{"compound": "ZrCl₃", "space_group": "P6₃/mcm, #193", "method": "r2SCAN0", "remark": "in its own antiferromagnetic order", "net magnetic moment [μB per formula unit]": 0.00}
{"compound": "Sn₅Pt₅Zr₂Th₃", "space_group": "C2, #5", "method": "DFT-r2SCAN", "net magnetic moment [μB per formula unit]": 0.00}